{"formula": "KTl2VCl5", "sg": "Immm", "xc": "r²SCAN+U+rVV10", "hole effective mass along b [m_e]": 4.2}
{"formula": "Au3Cs2O2Rb5", "sg": "I4/mmm", "xc": "r2SCAN", "hole effective mass mh* in the (001) plane [m_e]": 1.2}
{"formula": "ZnGaAlO4", "sg": "Imma", "xc": "r2SCAN", "hole effective mass along b [m_e]": 1.4, "hole effective mass along the c axis [m_e]": 2.6, "mh* along a [m_e]": 2.6}
{"formula": "C14H14N2O2S", "sg": "P-1", "xc": "r²SCAN+rVV10", "hole effective mass along [1−11] [m_e]": 3.2}
{"formula": "BiCl3KNO3", "sg": "P21/c", "xc": "r2SCAN", "effective hole mass along a direction tilted 2° from the c axis [m_e]": 1.3, "hole effective mass along b [m_e]": 46}
{"formula": "CsCu2I4Li", "sg": "I222", "xc": "r²SCAN+rVV10", "hole effective mass along b [m_e]": 1.3, "hole effective mass along the c axis [m_e]": 1.7, "mh* along a [m_e]": 3.7}
{"formula": "C32H28N10O4S2", "sg": "P-1", "xc": "r²SCAN+rVV10", "effective hole mass along a direction tilted 17° from the c axis [m_e]": 36}
{"formula": "NaCuCoF5", "sg": "P-1", "xc": "r²SCAN+U", "hole effective mass at 17° from the normal to the ac plane [m_e]": 2.0, "effective hole mass along a direction tilted 13° from the c axis [m_e]": 9.0, "valence-band hole effective mass at an angle of 17° to the reciprocal axis a* [m_e]": 13}
{"formula": "Br6Se4Sr", "sg": "P-1", "xc": "r²SCAN+rVV10", "effective mass of holes at 21° to the b-axis [m_e]": 1.5, "valence-band hole effective mass at an angle of 22° to the reciprocal axis a* [m_e]": 2.3, "effective mass of holes at an angle of 19° to [1−11] [m_e]": 3.8}
{"formula": "K4P4SiSr2", "sg": "Cc", "xc": "r²SCAN+rVV10", "hole effective mass along b [m_e]": 2.8, "effective hole mass along a direction tilted 7° from the c axis [m_e]": 3.5, "valence-band hole effective mass at an angle of 7° to the reciprocal axis a* [m_e]": 5.6}
{"formula": "BrCl6Cs2Cu", "sg": "I4/mmm", "xc": "r²SCAN+rVV10", "hole effective mass mh* in the (001) plane [m_e]": 0.70, "hole effective mass along the c axis [m_e]": 7.1}
{"formula": "N7Si4SrY", "sg": "P63mc", "xc": "r2SCAN", "hole effective mass mh* in the (001) plane [m_e]": 5.8, "hole effective mass along the c axis [m_e]": 0.82}
{"formula": "K2Cd2(SO4)3", "sg": "P212121", "xc": "r2SCAN", "hole effective mass along b [m_e]": 5.2}
{"formula": "AlBr7Zr", "sg": "Pc", "xc": "r²SCAN+rVV10", "valence-band hole effective mass at an angle of 15° to the reciprocal axis a* [m_e]": 9.8, "hole effective mass along b [m_e]": 10, "effective hole mass along a direction tilted 15° from the c axis [m_e]": 19}
{"formula": "CsLu5Se8", "sg": "C2/m", "xc": "r²SCAN+rVV10", "hole effective mass along b [m_e]": 0.53, "valence-band hole effective mass at an angle of 6° to the reciprocal axis a* [m_e]": 0.58, "effective hole mass along a direction tilted 6° from the c axis [m_e]": 2.9}
{"formula": "C12H14N2O", "sg": "P21", "xc": "r²SCAN+rVV10", "hole effective mass along b [m_e]": 7.0}
{"formula": "AuOTeY", "sg": "P4/nmm", "xc": "r2SCAN", "hole effective mass mh* in the (001) plane [m_e]": 0.36, "hole effective mass along the c axis [m_e]": 1.6}
{"formula": "BaF7FeZn", "sg": "P21/c", "xc": "r²SCAN+U", "mh at 14° to the (001) plane normal [m_e]": 10}
{"formula": "Ba3O9Pa2Sr", "sg": "C2", "xc": "r2SCAN", "effective mass of holes at an angle of 3° to [101] [m_e]": 1.4, "hole effective mass along b [m_e]": 5.0, "effective mass of holes at an angle of 21° to [10−1] [m_e]": 5.6}
{"formula": "SrCuF4", "sg": "Cmc21", "xc": "r2SCAN", "mh* along a [m_e]": 7.6}
{"formula": "RbCeAgS3", "sg": "Cmcm", "xc": "r²SCAN+rVV10", "mh* along a [m_e]": 1.1, "hole effective mass along the c axis [m_e]": 2.3, "hole effective mass along b [m_e]": 3.5}
{"formula": "Rb3Ac2InO6", "sg": "C2/m", "xc": "r2SCAN", "hole mass 10° off the a-axis [m_e]": 1.6, "hole effective mass along b [m_e]": 2.0, "mh at 10° to the (001) plane normal [m_e]": 7.0}
{"formula": "C14H8Mn2N12W", "sg": "P-1", "xc": "r²SCAN+rVV10", "hole effective mass along the c axis [m_e]": 4.0}
{"formula": "Br9Nb2Rb3", "sg": "P63/mmc", "xc": "r²SCAN+rVV10", "hole effective mass mh* in the (001) plane [m_e]": 2.1}
{"formula": "C14H14Cl2CuN2O", "sg": "P21", "xc": "r²SCAN+rVV10", "hole mass 5° off the a-axis [m_e]": 47}
{"formula": "NY", "sg": "P63/mmc", "xc": "r2SCAN", "hole effective mass mh* in the (001) plane [m_e]": 1.1, "hole effective mass along the c axis [m_e]": 0.18}
{"formula": "O12P3W2", "sg": "P21/c", "xc": "r²SCAN+U", "hole effective mass along b [m_e]": 5.2, "hole effective mass perpendicular to the ab plane [m_e]": 32}
{"formula": "Ag2EuF8Na", "sg": "I422", "xc": "r2SCAN", "hole effective mass mh* in the (001) plane [m_e]": 25, "hole effective mass along the c axis [m_e]": 5.3}
{"formula": "CsFH3O4P", "sg": "Pbca", "xc": "r2SCAN", "hole effective mass along b [m_e]": 25, "mh* along a [m_e]": 44}
{"formula": "Be3O4Ra", "sg": "P-62c", "xc": "r2SCAN", "hole effective mass mh* in the (001) plane [m_e]": 1.2, "hole effective mass along the c axis [m_e]": 2.5}
{"formula": "CrGaMgS4", "sg": "Imma", "xc": "r2SCAN", "mh* along a [m_e]": 0.43, "hole effective mass along the c axis [m_e]": 7.1, "hole effective mass along b [m_e]": 7.2}
{"formula": "KBiP4O12", "sg": "P21/c", "xc": "r2SCAN", "hole mass 3° off the a-axis [m_e]": 2.5, "hole effective mass along b [m_e]": 2.7}